DFT results

- Pd$_3$Te$_8$ (R-3): r²SCAN avg. imaginary dielectric constant from band-to-band transitions (800–2500 nm) 43.7, spectrally averaged (700–1350 nm) volume-normalised absorption of a small nanosphere in water 5.0 μm² per μm³, spectrally averaged (400–700 nm) volume-normalised absorption of a small nanosphere in water 15.7 μm² per μm³
- YRh$_2$Zn$_3$ (P6/mmm): r²SCAN avg. imaginary dielectric constant from band-to-band transitions (800–2500 nm) 36.9, spectrally averaged (700–1350 nm) volume-normalised absorption of a small nanosphere in water 5.7 μm² per μm³, spectrally averaged (400–700 nm) volume-normalised absorption of a small nanosphere in water 17.5 μm² per μm³
- Ta$_4$MoFe (P4/mmm): r²SCAN avg. imaginary dielectric constant from band-to-band transitions (800–2500 nm) 50.1, spectrally averaged (700–1350 nm) volume-normalised absorption of a small nanosphere in water 3.7 μm² per μm³, spectrally averaged (400–700 nm) volume-normalised absorption of a small nanosphere in water 11.3 μm² per μm³
- TiW$_6$Re$_3$ (P4/nmm): r²SCAN avg. imaginary dielectric constant from band-to-band transitions (800–2500 nm) 80.8, spectrally averaged (700–1350 nm) volume-normalised absorption of a small nanosphere in water 4.6 μm² per μm³, spectrally averaged (400–700 nm) volume-normalised absorption of a small nanosphere in water 9.6 μm² per μm³